DFT results

Task: estimate the HSE06 result for Mg replacing Sc (Mg_Sc) in cubic Sc2O3.
Answer: net spin moment (charge 0) 1 μB and net spin moment (charge -1) 0 μB

Q: What does HSE06 give for Mg replacing Al (Mg_Al) in wurtzite AlN [#186]?
A: The net spin moment (charge 0) is 1 μB and the net spin moment (charge -1) is 0 μB.